First-principles data

Crystal; Symmetry; Theory; Remark; Result
IrPd; P4/mmm; HSE06; -; "density of states within about 0.2 eV of the Fermi energy 0.853 states/eV per atom; average Fermi velocity 5.110 10⁵ m/s"
Rb2EuF5; Pnma; r2SCAN; the magnetic order is undecided; "site magnetic moment (max.) 5.88 Bohr magnetons; net magnetization 0.00 T; E(lowest non-FM order) − E(FM) 0.0 meV per magnetic atom"